DFT results

TaNSe [P213] by r2SCAN => unit cell volume 182.9 Å³, number of atoms in the cell 12
lead zirconium oxide (Pb2Zr3O8) [C2/m] by MACE-MPA-0 (machine-learned potential) => unit cell volume (Z = 2) 428.2 Å³
Cd7HgSe6Te2 [Amm2] by PET-OMAD-S (machine-learned potential) => unit cell volume 948.9 Å³, number of formula units Z 2, volume per atom 29.65 Å³
indium gallium aluminum nitride (In2GaAlN4) [P-42m] by MACE-MPA-0 (machine-learned potential) => volume of the unit cell 106.6 Å³, number of formula units Z 1
CrGeTe2 [Pnnm] by PET-OMat-S (machine-learned potential) => conventional cell volume 206.9 Å³, number of atoms in the cell 8
intermetallic LaCo5Al2 [I4/mmm] by r2SCAN => unit cell volume 214.8 Å³, number of atoms in the cell 16, volume per atom 13.43 Å³
intermetallic MgGa5 [R32] by PET-OMAD-S (machine-learned potential) => unit cell volume (hexagonal axes) 323.7 Å³, number of formula units Z 3
Cu3Au-type TaIr3 by r2SCAN => cell volume V 59.20 Å³, number of formula units Z 1, volume per atom 14.80 Å³
Ti [Fm-3m] by SCAN => unit cell volume 69.44 Å³, number of atoms in the cell 4
tantalum carbide (Ta2C) [I4/mcm] by HSE06 => volume of the conventional unit cell 154.3 Å³, number of atoms in the cell 12
potassium molybdenum sulfide (K2MoS2) [R-3] by PBEsol => unit cell volume (hexagonal axes) 1090 Å³, number of formula units Z 9
Ti5VC3N3 [P3m1] by PET-MAD-S 1.6 (machine-learned potential) => conventional cell volume (Z = 1) 116.2 Å³
La2TeO6 [P1] by r2SCAN => volume of the conventional unit cell 963.9 Å³, number of atoms in the cell 63
simple cubic Bi [Pm-3m] by SCAN => cell volume 33.89 Å³, number of atoms in the cell 1
hexagonal Li3Sb by LDA => unit cell volume 148.2 Å³, number of atoms in the cell 8
niobium germanide (Nb3Ge2) [P4/mbm] by r2SCAN => cell volume V (Z = 2) 167.4 Å³
intermetallic Sr2Cu2Ga [C2/c] by r2SCAN => cell volume 482.6 Å³, number of atoms in the cell 20
barium telluride (BaTe3) [P-421m] by r2SCAN => cell volume V (8 atoms) 289.7 Å³
güggenite (MgCu2O3) by PBEsol => unit cell volume (Z = 2) 119.2 Å³
barium yttrium manganese oxide (Ba2YMnO6) [Fm-3m] by r²SCAN+U => unit cell volume (40 atoms) 565.2 Å³, volume per atom 14.13 Å³
beta-BeO by PBEsol => unit cell volume (8 atoms) 57.19 Å³, volume per atom 7.148 Å³
lithium cobalt vanadium oxide (Li2CoVO4) [R-3m] by r2SCAN => unit cell volume (hexagonal axes, Z = 3) 199.9 Å³, volume per atom 8.330 Å³
Heusler TaRu2Al [Fm-3m] by revTPSS => unit-cell volume 230.7 Å³, number of formula units Z 4
Sc2CP [P63/mmc] by r2SCAN => unit-cell volume (8 atoms) 124.9 Å³
nickel indium fluoride (Ni2InF8) [C2/m] by r²SCAN+rVV10 (remark: not the ground state) => volume of the conventional unit cell (22 atoms) 263.3 Å³
scandium cobalt carbide (ScCo3C) [Pm-3m] by r2SCAN => volume of the unit cell 56.30 Å³, number of formula units Z 1, volume per atom 11.26 Å³
CuIn2Al3O8 [Cm] by MACE-MPA-0 (machine-learned potential) => conventional cell volume 318.3 Å³, number of atoms in the cell 28
Be3(AsO4)2 [C2/c] by r2SCAN => volume of the unit cell (52 atoms) 550.7 Å³, volume per atom 10.59 Å³
rubidium aluminum hydride (Rb2AlH5) [P4/mmm] by r2SCAN => unit cell volume (Z = 1) 138.8 Å³
NbNi2P2 [P-3m1] by r²SCAN+rVV10 => unit cell volume (Z = 1) 66.90 Å³
gold mercury tin telluride (Au2HgSnTe4) [I-42m] by r²SCAN+SOC => unit-cell volume (16 atoms) 529.9 Å³, volume per atom 33.12 Å³
intermetallic Sc3Ir4In [Im-3m] by r2SCAN => conventional cell volume (16 atoms) 264.2 Å³